HSEsol predicts that Li2ZnSnS3Se in P1 has a volume of the unit cell of 172.7 Å³ and a number of formula units Z of 1.
SevenNet-l3i5+D3(BJ) (machine-learned potential) gives β-tin(IV) nitride in P63/m, No. 176 a volume of the unit cell of 238.2 Å³ and a number of atoms in the cell of 14.